Crystal & Space group & Functional & Cohesive-energy deficit in the random-phase approximation (RPA) [eV per atom] \\
\hline
orthorhombic Be$_2$AsN$_3$ & Cmc2$_1$ & derived from diffusion Monte Carlo on cohesion (with LDA's fixed nodes) and from the RPA on formation and cohesion (on r²SCAN's orbitals) & 0.16 \\